First-principles data

At the PBEsol level, rhombohedral Mn2Na2NiO6 (R3, #146) (remark: another spin order may be lower) shows a net magnetic moment of 2.00 μB/formula unit.
According to PBEsol, orthorhombic RuF2Br2 (Cmmm, #65) (remark: not the ground state) has a magnetic moment of 2.0 μB per formula unit.
According to r²SCAN, tetragonal Ca8Sb4H2O (I4/mmm, #139) has a total magnetization of 0.00 μB per formula unit.
At the r²SCAN level, cubic OsZrTe (F-43m, #216) shows a total spin moment of 0.00 μB per formula unit.
According to r²SCAN+U, Co5PtAu6O12 (P-31m) has a total magnetic moment of 11.00 μB/formula unit.
According to HSE06, tetragonal NiCoPt4 (P4/nmm, #129) (remark: another spin order may be lower) has a total magnetic moment of 4.48 μB/formula unit.
According to r²SCAN+U, Cu3VO4 (I-42m) has a net moment of 0.00 μB/formula unit.
According to rVV10, tetragonal Co3PtIr2 (P4/mmm, #123) (remark: another spin order may be lower) has a total magnetic moment of 3.23 μB per formula unit.